According to r2SCAN, CuGa2S4 [I-4] has a conventional cell volume of 283.1 Å³ and a number of formula units Z of 2. At the HSE06 level, Zr2CuSn [P4/mmm] shows a conventional cell volume of 78.84 Å³ and a number of atoms in the cell of 4. At the PBE level, C16 Zr2Ni [I4/mcm] shows a conventional cell volume (Z = 4) of 221.5 Å³. According to PET-OMat-S (machine-learned potential), Mg2Nb [Fddd] has a conventional cell volume of 1054 Å³ and a number of formula units Z of 16. At the r2SCAN level, CaMn3O6 [R3] shows a conventional cell volume (hexagonal axes) of 320.1 Å³ and a number of atoms in the cell of 30. According to rev-vdW-DF2, W2VSnSe8 [P3m1] has a conventional cell volume of 263.1 Å³ and a number of formula units Z of 1. At the PET-OMat-S (machine-learned potential) level, vacancy-ordered double perovskite potassium bromoplatinate [Fm-3m] shows a conventional cell volume (Z = 4) of 1178 Å³. At the r2SCAN level, Hf8Zr7TcO32 [P1] shows a conventional cell volume (48 atoms) of 541.4 Å³. According to PET-OMat-S (machine-learned potential), Mn3Cu2Cd3 [Immm] has a conventional cell volume (Z = 2) of 258.1 Å³. At the PBEsol level, NiSnN2 [I-42d] shows a conventional cell volume of 202.2 Å³ and a number of formula units Z of 4. At the r2SCAN level, Ba2CaIrO6 [Fm-3m] shows a conventional cell volume of 586.4 Å³, a number of formula units Z of 4 and a volume per atom of 14.66 Å³. At the MACE-MPA-0 (machine-learned potential) level, Mo2VN3 [Cmc21] shows a conventional cell volume of 231.6 Å³ and a number of formula units Z of 4.